Within r2SCAN with spin–orbit coupling, tetragonal Ag2CdSiSe4 [I-42m] (remark: The undoped crystal's own electrons and holes change the coefficient by 10 μV/K or more up to 10¹⁹ per cm³ at 900 K, and the second set's often at heavier doping and lower temperature too. Those values hang on the gap, and on giving electrons and holes the same relaxation time. r2SCAN usually makes a gap too narrow. HSE06 gives these bands a gap of 1.40 eV) is found to have an intrinsic Saa(600 K) of -441 uV/K, an intrinsic Saa(900 K) of -305 uV/K, a Seebeck coefficient along c at zero doping and T = 600 K of -637 uV/K and a Seebeck coefficient along c at zero doping and T = 900 K of -413 uV/K.